CaLa3Al6Th2O18 in P321, (01-11) surface by r²SCAN+U => E_surf 1.34 J/m2